Calculated properties

With DFT-r2SCAN, we obtain for IO6ScSe [P3] (window: 700 1400) a frequency of the most intense Raman mode in the 700–1400 cm⁻¹ range of 783 1/cm, a differential Raman cross-section per unit volume of the most intense peak between 700 and 1400 cm⁻¹ of 253.8 10⁻⁹ per cm and steradian, a total Raman scattering efficiency in the 700–1400 cm⁻¹ range (excluding LO modes) of 699.5 10⁻⁹ per cm and steradian, an integrated intensity of the dominant Raman line in the 700 to 1400 cm⁻¹ window normalised to the sum over all lines above 50 cm⁻¹ (LO lines excluded) of 15 % and a maximum zone-center phonon frequency without the nonanalytic correction of 883 1/cm.